First-principles data

r2SCAN predicts that HfZr3Rh4 (space group P4/mmm) has an absorption of a small sphere in water (400 to 700 nm) of 19 μm²/μm³ and an absorption of a small sphere in water (700 to 1350 nm) of 6.2 μm²/μm³.
r²SCAN+rVV10 with HSE06 band edges gives a sulfur vacancy (V_S) in MoSeS (space group P-6m2) a zero phonon line (hole capture at charge -1) of 0.77 eV, a relaxation energy (hole capture at charge -1) of 0.07 eV, an emission peak if radiative (hole capture at charge -1) of 0.70 eV and an emission width at 300 K (hole capture at charge -1) of 0.14 eV.